First-principles data

formula & symmetry & functional & wavenumber of the highest-lying longitudinal polar phonon [cm^-1] \\
\hline
triclinic B$_4$Bi$_2$O$_{10}$Sr & P$\bar{1}$, No. 2 & r²SCAN & 1484 \\
tetragonal BBa$_2$Cl$_{17}$Zr$_6$ & I4/m, No. 87 & r2SCAN and r2SCAN+rVV10 & 663 \\